Computed values

LaCu2In in Fm-3m
functional: r²SCAN
CIE 1976 lightness: 82
redness (a*): 1
b*: 15
chroma (C*ab): 15

monoclinic Al2Lu4O9 in P2_1/c, monoclinic
functional: r2SCAN0
calculated minimum direct band gap: 6.93 eV
theoretical density: 7.76 g/cm3
ΔE vs. competing phases: 37 meV/atom

monoclinic Ba2CeNbO6 in C2/m, monoclinic
functional: r2SCAN+U
density-of-states mass of conduction electrons: 0.99 m0
electron effective density of states (Nc) at 300 K: 2.5e+19 per cm³
E(next same-spin CB) − E(lowest CB): 0.10 eV
ΔE from CBM to opposite-spin CBM: 0.06 eV
hole density-of-states effective mass: 35 m0
valence band effective density of states Nv at 300 K: 5.2e+21 per cm³

Fd-3m ZnFe2O4(110) on Fddd Ag2SO4(011)
functional: r2SCAN+rVV10
work of separation: 1.31 J/m²
shortest nearest-neighbour distance across the interface: 2.06 Å
interface dipole: 0.50 eV

triclinic C12H8Br2N4Ni in P-1, triclinic
functional: r2SCAN+rVV10
hull distance: 276 meV/atom
cohesive energy Ec: 5.12 eV atom⁻¹
theoretical density: 2.17 g/cm3

tetragonal Ba2CaGa3Sn4 in P-4m2, tetragonal
functional: r²SCAN
interband contribution to ε2 at 3 eV: 15
interband contribution to ε2 at 5 eV: 5.4

cubic BeSe4Zn3 in P-43m, cubic, selenium-on-zinc antisite defect
functional: r2SCAN with HSE06 band edges
remark: further charges may be stable
trap level Et − Ev (2+/+): 0.25 eV
trap depth Ec − Et (2+/+): 2.73 eV
trap level Et − Ev (+/0): 0.69 eV
trap depth Ec − Et (+/0): 2.29 eV
trap level Et − Ev (0/2−): 1.89 eV
trap depth Ec − Et (0/2−): 1.10 eV

rhombohedral Mo2Nb3Ta2 in R-3m, rhombohedral, (11-20) surface plane
functional: r²SCAN
E_vac − EF: 4.6 eV